Calculated properties

P-type conduction in Ba2SrIn2As4 (C2/m, #12) was studied in r²SCAN + SOC (remark: The undoped crystal's own electrons and holes change the coefficient by 10 μV/K or more up to 10¹⁸ per cm³ at 600 K and up to 10¹⁹ at 900 K, and the second set's often at heavier doping and lower temperature too. Those values, of which some even have their sign reversed, hang on the gap, and on giving electrons and holes the same relaxation time. r2SCAN usually makes a gap too narrow. HSE06 gives these bands a gap of 0.73 eV), where its Seebeck coefficient S at T = 900 K and doping concentration 1e+18 cm⁻³ equals -110 μV/K, its Seebeck coefficient S at T = 900 K and doping concentration 1e+19 cm⁻³ equals 141 μV/K, its Seebeck coefficient S at T = 900 K and doping concentration 1e+20 cm⁻³ equals 258 μV/K and its Seebeck coefficient S at T = 900 K and doping concentration 1e+21 cm⁻³ equals 100 μV/K.

P-type conduction in BaZnSi (P6_3/mmc, #194) was studied in r²SCAN + SOC (remark: The undoped crystal's own electrons and holes change the coefficient by 10 μV/K or more up to 10²¹ per cm³ at 300 K, up to 10²¹ at 600 K and up to 10²¹ at 900 K, and the second set's often at heavier doping and lower temperature too. Those values, of which some even have their sign reversed, hang on the overlap, and on giving electrons and holes the same relaxation time. r2SCAN can close a real gap. HSE06 gives these bands no gap), where its Seebeck coefficient S at T = 900 K and doping concentration 1e+18 cm⁻³ equals 2 μV/K, its Seebeck coefficient S at T = 900 K and doping concentration 1e+19 cm⁻³ equals 2 μV/K, its Seebeck coefficient S at T = 900 K and doping concentration 1e+20 cm⁻³ equals 4 μV/K and its Seebeck coefficient S at T = 900 K and doping concentration 1e+21 cm⁻³ equals 20 μV/K.

P-type conduction in indium(III) phosphate (Pnma, #62) was studied in HSE06 + SOC, where its Seebeck coefficient S at T = 900 K and doping concentration 1e+18 cm⁻³ equals 801 μV/K, its Seebeck coefficient S at T = 900 K and doping concentration 1e+19 cm⁻³ equals 603 μV/K, its Seebeck coefficient S at T = 900 K and doping concentration 1e+20 cm⁻³ equals 404 μV/K and its Seebeck coefficient S at T = 900 K and doping concentration 1e+21 cm⁻³ equals 208 μV/K.

P-type conduction in dilithium molybdate (R-3, #148) was studied in HSE06 + SOC (remark: The holes are so heavy that they may hop rather than move in bands, which the calculation assumes), where its Seebeck coefficient S at T = 900 K and doping concentration 1e+18 cm⁻³ equals 829 μV/K, its Seebeck coefficient S at T = 900 K and doping concentration 1e+19 cm⁻³ equals 631 μV/K, its Seebeck coefficient S at T = 900 K and doping concentration 1e+20 cm⁻³ equals 432 μV/K and its Seebeck coefficient S at T = 900 K and doping concentration 1e+21 cm⁻³ equals 233 μV/K.

Within r²SCAN + SOC, p-type conduction in GaNbF6 (R-3, #148) is found to have a Seebeck coefficient S at T = 900 K and doping concentration 1e+18 cm⁻³ of 790 μV/K, a Seebeck coefficient S at T = 900 K and doping concentration 1e+19 cm⁻³ of 591 μV/K, a Seebeck coefficient S at T = 900 K and doping concentration 1e+20 cm⁻³ of 393 μV/K and a Seebeck coefficient S at T = 900 K and doping concentration 1e+21 cm⁻³ of 195 μV/K.

P-type conduction in Na(H3PO4)(HSO4) (P2_1, #4) was studied in r²SCAN + SOC (remark: The holes are so heavy that they may hop rather than move in bands, which the calculation assumes), where its Seebeck coefficient S at T = 900 K and doping concentration 1e+18 cm⁻³ equals 861 μV/K, its Seebeck coefficient S at T = 900 K and doping concentration 1e+19 cm⁻³ equals 663 μV/K, its Seebeck coefficient S at T = 900 K and doping concentration 1e+20 cm⁻³ equals 465 μV/K and its Seebeck coefficient S at T = 900 K and doping concentration 1e+21 cm⁻³ equals 265 μV/K.

Within HSE06 + SOC, holes in Mg2ZrSnO6 (R3) is found to have a Seebeck coefficient S at T = 900 K and doping concentration 1e+18 cm⁻³ of 912 μV/K, a Seebeck coefficient S at T = 900 K and doping concentration 1e+19 cm⁻³ of 714 μV/K, a Seebeck coefficient S at T = 900 K and doping concentration 1e+20 cm⁻³ of 516 μV/K and a Seebeck coefficient S at T = 900 K and doping concentration 1e+21 cm⁻³ of 317 μV/K.

P-type conduction in silver lanthanum molybdate (I-4, #82) was studied in r²SCAN + SOC (remark: The holes are so heavy that they may hop rather than move in bands, which the calculation assumes), where its Seebeck coefficient S at T = 900 K and doping concentration 1e+18 cm⁻³ equals 859 μV/K, its Seebeck coefficient S at T = 900 K and doping concentration 1e+19 cm⁻³ equals 661 μV/K, its Seebeck coefficient S at T = 900 K and doping concentration 1e+20 cm⁻³ equals 463 μV/K and its Seebeck coefficient S at T = 900 K and doping concentration 1e+21 cm⁻³ equals 265 μV/K.

N-type conduction in TiSnO3 (P2_1/m, #11) was studied in r²SCAN + SOC, where its Seebeck coefficient S at T = 900 K and doping concentration 1e+18 cm⁻³ equals -832 μV/K, its Seebeck coefficient S at T = 900 K and doping concentration 1e+19 cm⁻³ equals -633 μV/K, its Seebeck coefficient S at T = 900 K and doping concentration 1e+20 cm⁻³ equals -435 μV/K and its Seebeck coefficient S at T = 900 K and doping concentration 1e+21 cm⁻³ equals -240 μV/K.

Within r²SCAN + SOC, p-type conduction in BaSi6N8 (Imm2, #44) is found to have a Seebeck coefficient S at T = 900 K and doping concentration 1e+18 cm⁻³ of 788 μV/K, a Seebeck coefficient S at T = 900 K and doping concentration 1e+19 cm⁻³ of 590 μV/K, a Seebeck coefficient S at T = 900 K and doping concentration 1e+20 cm⁻³ of 392 μV/K and a Seebeck coefficient S at T = 900 K and doping concentration 1e+21 cm⁻³ of 194 μV/K.

Within r²SCAN + SOC, n-type conduction in Sc4OsCl4 (C2/c, #15) (remark: The undoped crystal's own electrons and holes change the coefficient by 10 μV/K or more up to 10¹⁹ per cm³ at 600 K and up to 10²⁰ at 900 K, and the second set's often at heavier doping and lower temperature too. Those values, of which some even have their sign reversed, hang on the gap, and on giving electrons and holes the same relaxation time. r2SCAN usually makes a gap too narrow. HSE06 gives these bands a gap of 1.30 eV; The electrons are so heavy that they may hop rather than move in bands, which the calculation assumes) is found to have a Seebeck coefficient S at T = 900 K and doping concentration 1e+18 cm⁻³ of 213 μV/K, a Seebeck coefficient S at T = 900 K and doping concentration 1e+20 cm⁻³ of -368 μV/K and a Seebeck coefficient S at T = 900 K and doping concentration 1e+21 cm⁻³ of -234 μV/K.

P-type conduction in ZrPtSi (Pnma, #62) was studied in r²SCAN + SOC (remark: The undoped crystal's own electrons and holes change the coefficient by 10 μV/K or more up to 10²¹ per cm³ at 300 K, up to 10²¹ at 600 K and up to 10²¹ at 900 K, and the second set's often at heavier doping and lower temperature too. Those values, of which some even have their sign reversed, hang on the overlap, and on giving electrons and holes the same relaxation time. HSE06 gives these bands no gap), where its Seebeck coefficient S at T = 900 K and doping concentration 1e+18 cm⁻³ equals -19 μV/K, its Seebeck coefficient S at T = 900 K and doping concentration 1e+19 cm⁻³ equals -18 μV/K, its Seebeck coefficient S at T = 900 K and doping concentration 1e+20 cm⁻³ equals -11 μV/K and its Seebeck coefficient S at T = 900 K and doping concentration 1e+21 cm⁻³ equals 44 μV/K.

Electrons in La3TiP5 (P63/mcm) was studied in HSE06 + SOC, where its Seebeck coefficient S at T = 900 K and doping concentration 1e+18 cm⁻³ equals 19 μV/K, its Seebeck coefficient S at T = 900 K and doping concentration 1e+19 cm⁻³ equals 19 μV/K, its Seebeck coefficient S at T = 900 K and doping concentration 1e+20 cm⁻³ equals 19 μV/K and its Seebeck coefficient S at T = 900 K and doping concentration 1e+21 cm⁻³ equals 26 μV/K.

Within r²SCAN + SOC, p-type conduction in Ba4BiPO (I4mm, #107) (remark: The undoped crystal's own electrons and holes change the coefficient by 10 μV/K or more up to 10¹⁸ per cm³ at 600 K and up to 10¹⁹ at 900 K, and the second set's often at heavier doping and lower temperature too. Those values hang on the gap, and on giving electrons and holes the same relaxation time. r2SCAN usually makes a gap too narrow. HSE06 gives these bands a gap of 0.69 eV) is found to have a Seebeck coefficient S at T = 900 K and doping concentration 1e+18 cm⁻³ of 73 μV/K, a Seebeck coefficient S at T = 900 K and doping concentration 1e+19 cm⁻³ of 315 μV/K, a Seebeck coefficient S at T = 900 K and doping concentration 1e+20 cm⁻³ of 168 μV/K and a Seebeck coefficient S at T = 900 K and doping concentration 1e+21 cm⁻³ of 68 μV/K.

Within r²SCAN + SOC, n-type conduction in InSiTe3 (P-31m, #162) (remark: The undoped crystal's own electrons and holes change the coefficient by 10 μV/K or more up to 10¹⁸ per cm³ at 600 K and up to 10¹⁹ at 900 K, and the second set's often at heavier doping and lower temperature too. Those values hang on the gap, and on giving electrons and holes the same relaxation time. r2SCAN usually makes a gap too narrow. HSE06 gives these bands a gap of 0.81 eV) is found to have a Seebeck coefficient S at T = 900 K and doping concentration 1e+18 cm⁻³ of -188 μV/K, a Seebeck coefficient S at T = 900 K and doping concentration 1e+19 cm⁻³ of -364 μV/K, a Seebeck coefficient S at T = 900 K and doping concentration 1e+20 cm⁻³ of -237 μV/K and a Seebeck coefficient S at T = 900 K and doping concentration 1e+21 cm⁻³ of -84 μV/K.

Electrons in PbSO3 (P21/m) was studied in r²SCAN + SOC, where its Seebeck coefficient S at T = 900 K and doping concentration 1e+18 cm⁻³ equals -762 μV/K, its Seebeck coefficient S at T = 900 K and doping concentration 1e+19 cm⁻³ equals -564 μV/K, its Seebeck coefficient S at T = 900 K and doping concentration 1e+20 cm⁻³ equals -367 μV/K and its Seebeck coefficient S at T = 900 K and doping concentration 1e+21 cm⁻³ equals -183 μV/K.